DFT results

crystal	theory	valence offset (film less substrate) [eV]	conduction offset (film less substrate) [eV]
strontium titanate (110) with a potassium aurate (010) overlayer	r2SCAN+rVV10 with HSE06 band edges	2.40	1.96
C2/c SrAl4O7(100) on R3m Sb2TeSe2(0001)	r2SCAN+rVV10 with HSE06 band edges	-1.86	3.23